- BaLaScIrSiO3 (P4/nmm): DFT-r2SCAN net magnetic moment μ 0.00 μB/atom
- CuAlPo2 (I-42d): r2SCAN+rVV10 net magnetic moment μ 0.00 μB/atom